We ran r²SCAN with HSE06 band edges on a native niobium interstitial in tin niobate (SnNb2O6) (C2/c) (remark: further charges may be stable) and found that its unpaired-spin count for q = +5 is 0.00, its unpaired-spin count for q = +3 is 0.00, its unpaired-spin count for q = +2 is 1, its unpaired-spin count for q = +1 is 0.00 and its unpaired-spin count for q = 0 is 1.
When B on Si's site next to Hf on Si's site in alpha-quartz SiO2 (P3221) is calculated with r2SCAN (remark: the host may rearrange around B_Si–Hf_Si(+1)), the ε(+1/0) − Ev is -0.18 eV.
When AlLuB2O6 (R-3) (+2.4% biaxial strain parallel to (0001), zero out-of-plane strain) is calculated with PBEsol, the computed electronic band gap is 5.56 eV.
We ran r2SCAN on Ba3PaZr2O9 (P-3m1) and found that its Pa-projected spin moment magnitude from a calculation with spin-orbit coupling is 0.62 μB and its net spin moment with SOC is 0.90 μB per formula unit.